Q: What does VASP (PBEsol with hybrid band edges) give for Si with 35% Ge, doped with 10^16.7 cm⁻³ B and 10^17 cm⁻³ C, grown at 600 °C with 10^−1 bar of hydrogen, annealed at 300 °C (remark: in holes, at the solubility limit)?
A: The log₁₀(doping limit/cm⁻³) is 18.07.

Q: What does VASP (PBEsol with hybrid band edges) give for 10% InP-alloyed GaP:Be (N_Be = 10^18.35 cm⁻³, T_growth = 1000 °C, anion share = 0.45) (remark: in holes, at the solubility limit)?
A: The log₁₀(doping limit/cm⁻³) is 19.33.

Task: estimate the VASP (PBEsol with hybrid band edges) result for SnSe doped to 10^19.03 cm⁻³ with sodium, grown at 380 °C in 10^−2 bar of hydrogen with the anion chemical potential a fraction 1 of the way from the anion-poor to the anion-rich limit, and subsequently annealed at 250 °C (remark: in holes, at the solubility limit).
Answer: log₁₀(doping limit/cm⁻³) 19.72

Task: estimate the DFT code (r²SCAN) result for GaAs doped to 10^18 cm⁻³ with zinc and grown at 650 °C with the anion chemical potential a fraction 0.3 of the way from the anion-poor to the anion-rich limit (remark: in holes, at the solubility limit).
Answer: log₁₀(doping limit/cm⁻³) 20.16